Computed values

## Sr2InTaO6 (space group P2_1/c), hole-type charge carriers
HSE06 with spin–orbit coupling results
thermopower S with 1e+18 carriers/cm³ at 300 K: 745 μV/K
thermopower S with 1e+19 carriers/cm³ at 300 K: 547 μV/K
thermopower S with 1e+20 carriers/cm³ at 300 K: 352 μV/K
thermopower S with 1e+21 carriers/cm³ at 300 K: 168 μV/K